Calculated properties

Calculations on AgBaFSe in No. 129 with r²SCAN yield a volume of the conventional unit cell of 179.8 Å³ and a number of formula units Z of 2.